r²SCAN run on VPt/InP(001) Schottky contact finished: interfacial energy γ = 0.63 J/m2